lead iodide monolayer/thallium (10-10) interface by r²SCAN+rVV10 -> unrelaxed work of separation 0.261 J/m², spacing 3.225 Å, work function of the contact 3.658 eV, change of vacuum level on adding the sheet 0.079 eV
indium monoselenide monolayer/tungsten disilicide (110) interface by r²SCAN+rVV10 (remark: the sheet didn't stay whole) -> unrelaxed work of separation 1.11 J/m², spacing 2.61 Å, work function of the contact 4.25 eV
tungsten diselenide monolayer/silver (100) interface by r²SCAN+rVV10 -> unrelaxed work of separation 0.707 J/m², spacing 2.77 Å, work function of the contact 4.35 eV
monolayer GaSe on As(01-12) by r²SCAN+rVV10 -> unrelaxed work of separation 0.284 J/m², spacing 3.415 Å, work function of the contact 4.478 eV, change of vacuum level on adding the sheet -0.085 eV